{"compound": "SrCuScSe3", "space_group": "No. 63", "method": "a calculation of effective masses (r²SCAN on HSE06's structure, without spin-orbit coupling)", "energy separation between the VBM and the opposite-spin valence band edge [eV]": 0.00, "r2SCAN mean effective mass m* of the heavier carrier type [mₑ]": 0.78}